Computed values

According to DFT (PBEsol), ordered NaMg₀.₅Zn₀.₅As (space group P-4m2, #115) has a hole eff. mass (directional harmonic avg.) of 0.155 m0, a G_VRH of 23.24 GPa, a Young's modulus (Voigt–Reuss–Hill average) of 58.05 GPa, a C11 of 88.54 GPa and a C12 of 11.37 GPa. According to r2SCAN meta-GGA, ZnPb₄S₅ (space group R-3m, #166) has a hole eff. mass (directional harmonic avg.) of 0.187 m0.